Calculated properties

* Pb2SnSTe2 (P-3m1): PET-OMat-S (machine-learned potential) formation energy -0.41 eV/atom
* Ag2Co4WTi (P-4m2): DFT-r2SCAN density of states within about 0.2 eV of the Fermi level 0.425 states/eV per atom
* In0.8125Ga0.1875As/AlAs0.3125Sb0.6875 interface, pseudomorphic on InAs(001): HSE06+SOC electron barrier from the first layer into the second 1.170 eV, hole barrier from the first layer into the second -0.031 eV, calculated first layer's gap 0.262 eV, calculated second layer's gap 1.401 eV
* La2O3 (P-3m1), Br migration by the interstitial mechanism, hexagonal, charge +1: DFT-r2SCAN migration barrier (within the (0 0 1) plane) 2.39 eV, upper bound on the migration barrier (in all three dimensions) 3.17 eV
* CoLa3Si3 (P-1): DFT-r2SCAN field gradient Vzz (Co) -2.93 ×10²¹ V/m², field gradient's asymmetry (Co) 0.70, quadrupole coupling size (Co) 29.7 MHz, highest NQR line (Co) 6.03 MHz
* Hg2SnS4 (I-42m): r2SCAN+rVV10 net magnetic moment 0.00 μB/atom
* BiBa4Te2I (I4/mmm): DFT (LDA) mean electron effective mass 0.28 m_e
* AcPm3K4O8 (R-3m): DFT-r2SCAN distance to the next valence band 0.00 eV
* SnCo2O5 (P21/c), no spin: r2SCAN+U+rVV10 density 6.80 g/cm³
* Pd4Si (Cmmm): DFT-r2SCAN bulk modulus 176 GPa; vs experimental value: Pd4Si (amorphous): bulk modulus = 182 GPa (298 K, metallic glass, derived from measured elastic constants)
* Ba2SeH2 (P-3m1), at 2 GPa: r2SCAN+D4 calculated smallest direct gap 2.538 eV
* MgCuKS2 (P2/c): DFT-r2SCAN mean electron effective mass 0.69 m_e
* CoRu3WSi5 (P4mm), -2.4% biaxial strain in the (001) plane: HSE12s calculated band gap 0.00 eV
* Ga3In2As3Sb2 (Cm), Sn_As center (site 1 of 3), 1 in 9: DFT-r2SCAN lattice constant a 14.23 Å, lattice constant b 4.258 Å, lattice constant c 10.49 Å, mean distance from the doped site to its 4 nearest neighbours 2.643 Å, change in volume per atom 1.218 %
* CdBaAsF (P4/nmm): PET-MAD-S 1.6 (machine-learned potential) volume 23.5 Å³/atom
* UCs2Cl6 (P-3m1): r2SCAN+U energy above hull 0.0 meV/atom, density 3.95 g/cm³; vs experimental value: density = 4.04 g/cm³ (x-rays)
* MoVTa3Se10 (R3m): r2SCAN+rVV10 volume 21.6 Å³/atom
* InK6Sb3 (P1): r2SCAN+rVV10 energy above hull 0.0 meV/atom, cohesive energy 2.24 eV/atom, density 2.96 g/cm³, formation energy with spin-orbit coupling -0.582 eV/atom
* (100) Zn2HgMg2Se5 surface (I-4m2), Zn2HgMg2Se5-terminated, with Zn2HgMg2Se5 beneath: r2SCAN+rVV10 outer atoms move out from slab middle (Hg) -0.55 Å, outer atoms move out from slab middle (Mg) -0.38 Å, outer atoms move out from slab middle (Zn) -0.51 Å
* ZrSr2O4 (Pbam), at 600 K: DFT-r2SCAN lattice thermal conductivity within one 100 nm grain (a) 2.2 W/(m K), lattice thermal conductivity within one 100 nm grain (b) 2.1 W/(m K), lattice thermal conductivity within one 100 nm grain (c) 3.9 W/(m K)
* WNb (Fd-3m): DFT-r2SCAN permittivity at 633 nm (ε1) -2.6, permittivity at 633 nm (ε2) 23
* Sn2GaNi9 (P4/mmm): DFT-r2SCAN mean Bader charge (Ni) -0.18 e, mean Bader charge (Ga) 0.44 e, mean Bader charge (Sn) 0.58 e
* Sc11Nb3O24 (P1), V on Sc's site: r2SCAN, against HSE06's band edges defect's donor level, below the conduction-band bottom 1.91 eV, defect's acceptor level, above the valence-band top 4.06 eV, defect's deepest level, from the nearer band edge 2.25 eV
* IrSi2 (Pnnm): DFT-HSE06 formation energy -0.50 eV/atom